Computed values

## wurtzite CdS in P63mc
GGA-PBEsol results
unit cell volume (Z = 2): 98.45 Å³
volume per atom: 24.61 Å³

## Ni1 Ru1 in R-3m
HSE results
unit cell volume (hexagonal axes): 72.14 Å³
number of atoms in the cell: 6